Compound, Space group, System, Functional, Remark, Result
TiMnOsAl, #216, (210) surface plane, r2SCAN+rVV10, -, surface energy σ 2.64 J m⁻²
w-boron nitride, -, vacant N site, r2SCAN with HSE06 band edges, further charges may be stable, number of singly occupied orbitals in the +3 charge state 0.00; number of singly occupied orbitals in the +2 charge state 1; number of singly occupied orbitals in the +1 charge state 0.00; number of singly occupied orbitals in the -3 charge state 0.00
MnNiGe, #189, -, r2SCAN, -, "absorption cross section per particle volume (C_abs/V) for a small sphere immersed in water, 400 to 700 nm 15 μm²/μm³; absorption cross section per particle volume (C_abs/V) for a small sphere immersed in water, 700 to 1350 nm 5.4 μm²/μm³"
LaAg3, #194, -, r2SCAN, -, color coordinate L* 82; a* 5; b* value 9; CIELAB chroma C* 10